DFT results

formula & symmetry & theory & remark & result \\
\hline
Ge2MgSr & Pnma, no. 62 & DFT (r2SCAN) & - & total magnetization 0.00 μB per formula unit \\
FeO3V & R-3, no. 148 & hybrid DFT (HSE06) & - & net moment per formula unit 3.0 μB \\
ClLuS & Pmmn, no. 59 & rev-vdW-DF2 & - & magnetic moment per formula unit 0.00 μB \\
orthorhombic CoO3Y & - & PBE+U & - & magnetic moment 0.00 μB/formula unit \\
C10H8Br2F2Sb2Ni & P-1 & rVV10 & another spin order may be lower & magnetic moment per formula unit 0.91 μB \\
As4Si3 & I-42m, no. 121 & DFT (r2SCAN) & - & magnetic moment 0.00 μB/formula unit \\
MnGeAs2 & I-42d & revTPSS & in its own antiferromagnetic order & net magnetic moment 0.00 μB/formula unit \\
CaLu2Te4 & R-3m & r2SCAN+rVV10 & - & total magnetic moment per formula unit 0.00 Bohr magnetons \\
Ca8Cr3N8 & C2/m, no. 12 & DFT (r2SCAN) & - & net moment 0.00 μB/formula unit \\
As2Mg6Mn & P-62m, no. 189 & DFT (r2SCAN) & another spin order may be lower & magnetic moment per formula unit 4.12 μB \\
MgRuGe & P4/nmm & DFT (r2SCAN) & - & total spin moment 0.00 μB/formula unit \\
Cl6Cs2NaRh & Fm-3m, no. 225 & DFT (PBE) & - & net moment per formula unit 0.00 μB \\